r2SCAN+U+rVV10 shifted to the HSE06 gap predicts that AgMn2Cl8 (P-1, #2) has a computed onset above band gap of 0.02 eV, an onset of direct absorption at 10 per μm of 1.48 eV, a direct absorption at 589 nm of 19 per μm and an efficiency of an ideal solar cell 0.5 μm thick by direct absorption of 31.3 %.

r2SCAN predicts that a (001)-oriented surface of Li2BaSi (Pmmn, #59) (terminated by Ba over Si) has a tensile surface stress averaged over directions of -0.1 N/m.